First-principles data

Compound & Symmetry & Case & Theory & Remark & Result \\
\hline
MoTl$_3$F$_6$ & R$\bar{3}$m, no. 166 & - & r2SCAN+U & - & formation energy -2.26 eV/atom \\
NpRh3H & Pm-3m & - & r2SCAN meta-GGA & - & colour CIELAB (L*) 72; colour CIELAB (a*) 7; colour CIELAB (b*) 2; colour CIELAB (C*) 7 \\
HfNiAs$_2$ & Pnma, no. 62 & (001) surface plane, 19.4 Å slab & DFT (PBEsol) & - & density of states within about 0.2 eV of the Fermi level 0.543 states/eV per atom \\
α-P$_3$N$_5$ & C2/c, no. 15 & T/K = 600 & r2SCAN meta-GGA & - & frequency below which heat is carried (50%) 207 cm-1; frequency below which heat is carried (90%) 646 cm-1 \\
GaRuFe$_2$ & F$\bar{4}$3m, no. 216 & - & r2SCAN meta-GGA & - & log moment slope with log volume 0.58; hydrostatic bulk modulus 195 GPa \\
Cs2KMn(CN)6 & P21/c & - & r2SCAN meta-GGA & - & other spins edge below the valence band top 1.12 eV; other spins edge above the conduction band bottom 2.50 eV \\
cubic Y$_2$O$_3$ & Ia$\bar{3}$, no. 206 & F dopant on an O site neighboring a Ge dopant on an Y site & HSE06 hybrid DFT & some electrons of F_O–Ge_Y(-4) may be the host's own; the host may rearrange around F_O–Ge_Y(-4) & metastable transition level above valence band (-3/-4) 5.42 eV; metastable transition level below conduction band (-3/-4) 0.24 eV \\
AuCs$_2$Cl$_5$ & I4mm, no. 107 & - & r2SCAN+rVV10 & - & electron density of states mass 5.6 m_e; effective density of conduction states at 300 K 3.3e+20 per cm³; distance to the next conduction band 3.66 eV; hole mass 2.3 m_e; hole density of states mass 2.9 m_e; effective density of valence states at 300 K 1.2e+20 per cm³ \\